DFT results

* Cu3Y2Si [R-3m]: HSE12s unit cell volume (hexagonal axes) 313.0 Å³, number of formula units Z 3
* ordered ZnS0.5Se0.5 [P-4m2]: WC volume of the conventional unit cell 165.8 Å³, number of atoms in the cell 8, volume per atom 20.73 Å³
* Pa3BiY2O12 [Cmmm]: r2SCAN volume of the conventional unit cell 472.3 Å³, number of formula units Z 2
* Sr6AgPt [R-3]: PBEsol unit cell volume (hexagonal axes, Z = 3) 1029 Å³